DFT results

## MnZn₂O₃ in Immm
PBE+U results
volume of the unit cell: 127.2 Å³
number of formula units Z: 2

## NaCaPbNbO₆ in F4̄3m
TPSS results
volume of the unit cell: 562.3 Å³
number of atoms in the cell: 40

## RuSbTe in Pmn2₁
DFT-r2SCAN results
volume of the unit cell: 135.6 Å³
number of formula units Z: 2

## Ba₂BiNbO₆ in R3̄
DFT-PBEsol results
volume of the unit cell (hexagonal axes, Z = 3): 465.0 Å³

## V2B3 in Cmcm
DFT-PBEsol results
volume of the unit cell: 162.6 Å³
number of atoms in the cell: 20
volume per atom: 8.130 Å³

## Pd₅In in R32
DFT-r2SCAN results
volume of the unit cell (hexagonal axes): 281.3 Å³
number of atoms in the cell: 18

## HgI in I4/mmm
BEEF-vdW results
volume of the unit cell (8 atoms): 342.3 Å³

## La2PdPtGa4Al8 in I4/mmm
DFT-PBEsol results
volume of the unit cell (32 atoms): 594.6 Å³
volume per atom: 18.58 Å³

## Cd₃SSeTe in P3m1
DFT-PBEsol results
volume of the unit cell: 138.2 Å³
number of formula units Z: 1

## Cd₂SeS in P3m1
r2SCAN+rVV10 results
volume of the unit cell: 106.7 Å³
number of formula units Z: 1

## Pd13Ni2 in P-1
MACE-MPA-0 (machine-learned potential) results
volume of the unit cell: 223.8 Å³
number of formula units Z: 1

## Sr₂RhFeSi₂ in P4̄m2
SevenNet-0 (machine-learned potential) results
remark: doubtful: it relaxed to a cell whose proportions differ from the given one's by over 8%
volume of the unit cell (6 atoms): 134.7 Å³

## BeZnSi2As4 in I-4
DFT-HSE06 results
volume of the unit cell (Z = 2): 323.5 Å³
volume per atom: 20.22 Å³

## MnHfF₆ in Fm3̄m
PET-OMat-S (machine-learned potential) results
volume of the unit cell (32 atoms): 568.8 Å³

## EuCuAs in P6₃/mmc
DFT-r2SCAN results
volume of the unit cell: 126.2 Å³
number of atoms in the cell: 6

## YNiHgSn₂ in I4̄m2
DFT-r2SCAN results
volume of the unit cell: 224.0 Å³
number of atoms in the cell: 10

## WPt₄ in I4/m
DFT-PBEsol results
volume of the unit cell (10 atoms): 150.0 Å³

## CsTlF₂ in Amm2
DFT-r2SCAN results
volume of the unit cell (Z = 2): 203.3 Å³

## 4H-ZnS in P63mc
DFT-r2SCAN results
volume of the unit cell (Z = 4): 156.5 Å³

## Sn2Cd2Se3Te in P4/mmm
PET-OMAD-S (machine-learned potential) results
volume of the unit cell: 203.0 Å³
number of formula units Z: 1

## HfMo₂N₃ in P6̄m2
DFT-PBE results
volume of the unit cell: 129.5 Å³
number of atoms in the cell: 12

## Zn2OSe in P21
r2SCAN+rVV10 results
volume of the unit cell (80 atoms): 1359 Å³

## Sr₃Tm₂Si₅ in Cmcm
DFT-r2SCAN results
volume of the unit cell: 975.6 Å³
number of formula units Z: 4
volume per atom: 24.39 Å³

## Cr₃AlN in Pm3̄m
DFT-r2SCAN results
volume of the unit cell (Z = 1): 54.88 Å³
volume per atom: 10.98 Å³